According to r²SCAN+U, CaCrLaO₆Ti (Pc, No. 7) has a unit cell volume (Z = 2) of 230.6 Å³. According to SevenNet-0 (machine-learned potential), O₆Pb₂RuZr (Pmm2, No. 25) has a unit-cell volume (10 atoms) of 140.3 Å³. According to r2SCAN, β-NaO₃V (Pnma, No. 62) has a unit-cell volume (20 atoms) of 274.0 Å³. According to PBEsol, AgAl₃Ni (P3m1, No. 156) has a volume of the unit cell of 76.49 Å³ and a number of atoms in the cell of 5. According to WC, PtB (P63/mmc) has a unit cell volume of 43.52 Å³, a number of atoms in the cell of 4 and a volume per atom of 10.88 Å³. At the PBEsol level, Ba₃CuIn (C2/m, No. 12) shows a conventional cell volume of 791.5 Å³, a number of atoms in the cell of 20 and a volume per atom of 39.57 Å³. According to r²SCAN+SOC, TaNb5Mo4Rh2 (I4/mmm) has a conventional cell volume of 395.3 Å³ and a number of atoms in the cell of 24. According to r²SCAN+rVV10, Br₄IPd (P-1, No. 2) has a unit cell volume (Z = 2) of 396.1 Å³. According to HSE06, C₂NaO₆Y (Pmc2₁, No. 26) has a volume of the conventional unit cell (20 atoms) of 230.8 Å³. At the HISS level, CaPd4Ga6 (P-6m2) shows a unit-cell volume of 186.9 Å³ and a number of atoms in the cell of 11. At the PET-OMat-S (machine-learned potential) level, Al₂PtSrZn (I4mm, No. 107) shows a volume of the unit cell (10 atoms) of 206.9 Å³ and a volume per atom of 20.69 Å³. At the r2SCAN level, HfLa₂MgO₆ (P2₁/c, No. 14) shows a unit cell volume of 263.0 Å³, a number of formula units Z of 2 and a volume per atom of 13.15 Å³.